DFT results

| crystal | space group | theory | D_calc [g/cc] | average nearest-neighbour interatomic distance [Å] | a [Å] | c [Å] | mean nearest-neighbour (NN) distance of strontium for a coordination number of 2 [Å] | mean nearest-neighbour (NN) distance of calcium for a coordination number of 2 [Å] |
|---|---|---|---|---|---|---|---|---|
| Sr2Ca3Bi2O2 | P-4m2 | HSE06 hybrid DFT | 5.254 | 2.610 | 4.933 | 9.683 | 2.506 | 2.411 |